First-principles data

[r²SCAN+rVV10] BeZn2HgTe4 (P-4m2): volume of the unit cell = 225.1 Å³, number of atoms in the cell = 8, volume per atom = 28.14 Å³
[MACE-MPA-0 (machine-learned potential)] TiZrSn2O6 (Pmm2): volume of the unit cell (10 atoms) = 150.2 Å³